DFT-r2SCAN gives Ti-Zr-Ni glass (27 at.% Zr and 26 at.% Ni, balance Ti) (remark: a learned potential made the glass; this method failed its lab check) a thermal conductivity (electron + phonon) at 100 K of 1.89 W/m·K, a thermal conductivity (electron + phonon) at 150 K of 2.66 W/m·K, a thermal conductivity (electron + phonon) at 200 K of 3.39 W/m·K, a thermal conductivity (electron + phonon) at 250 K of 4.11 W/m·K, a thermal conductivity (electron + phonon) at 400 K of 6.26 W/m·K and a thermal conductivity (electron + phonon) at 500 K of 7.72 W/m·K.
DFT-r2SCAN gives amorphous W68Ti17Al15 (remark: a learned potential made the glass; some cells are partly ordered; this method failed its lab check) a thermal conductivity (electron + phonon) at 600 K of 9.65 W/m·K.